DFT results

Crystal  Symmetry  Functional  Formation energy [eV/atom]  measured
hexagonal BeNaSb  No. 194  DFT-r2SCAN  -0.30  -
monoclinic K3O6PdSr2  No. 12  DFT-r2SCAN  -1.69  -
Pd6Zn5As  Immm  DFT-r2SCAN  -0.49  -
tetragonal BaPd2Sn2  No. 129  DFT-r2SCAN  -0.75  -
C10H13Cl3CoN4  Cc  r2SCAN+rVV10  -0.26  -
tetragonal Al2Se2Te  No. 109  vdW-DF-cx  -0.74  -
HfRu2Si2  I4/mmm  DFT-r2SCAN  -0.78  -
orthorhombic Ge2Ni2Pd  No. 71  DFT-r2SCAN  -0.26  -
tolbachite (Cl2Cu)  No. 12  DFT-PBE  -0.56  formation enthalpy -52.3 kcal/mol (298 K)
monoclinic Ag2Br2ClRb  No. 11  r2SCAN+rVV10  -1.00  -
tetragonal ordered NbW0.8Mo0.2  No. 123  r2SCAN+rVV10  -0.05  -
DyVO4  I41/amd  SCAN  -3.33  -